Calculated properties

HSE06 hybrid DFT predicts that AlNiCoTi (F-43m, No. 216) has a net spin moment of 0.50 μ_B/atom.
r2SCAN meta-GGA gives PmCmV2O8 (I-4m2, No. 119) (remark: 4f levels left out) an energy above the convex hull of 0.0 meV per atom, a density of 6.04 g/cm^3 and a total magnetic moment without the 4f contribution of 7 μB per formula unit.
GGA-PBEsol gives orthorhombic BeSiN2 a softest optical mode frequency at q = 0 (negative if unstable) of 287.5 cm⁻¹, an average electronic part of the relative permittivity of 4.602 and a mean long-wavelength refractive index of 2.145.
r2SCAN meta-GGA gives HfCo2Si2 (I4/mmm) a main component V_zz of the EFG tensor at Hf of -3.45 ×10²¹ V/m², an EFG asymmetry (Hf) of 0.00, an abs(C_Q) for Hf of 281 MHz, a highest nuclear quadrupole resonance frequency of hafnium of 60.2 MHz, a main component V_zz of the EFG tensor at Co of -0.58 ×10²¹ V/m² and an EFG asymmetry (Co) of 0.00.